First-principles data

La2NiPtSi4 (lanthanum nickel platinum silicide) [#38] | r2SCAN | real part ε_1 of the complex permittivity for 633 nm light: -1.2 | imaginary part of the relative permittivity at 633 nm: 18
Cu10Zn intermetallic [#12] | r2SCAN | real part ε_1 of the complex permittivity for 633 nm light: -11 | imaginary part of the relative permittivity at 633 nm: 6.1